When orthorhombic Sc3AlSi2 (Immm) is calculated with r2SCAN, at 300 K with vibrations, the r2SCAN volume at 300 K including vibrational effects is 18.98 Å^3/atom.

When Al2Te2Se (Imm2) is calculated with r2SCAN+rVV10, at 300 K with vibrations, the r2SCAN volume at 300 K including vibrational effects is 30.07 Å^3/atom.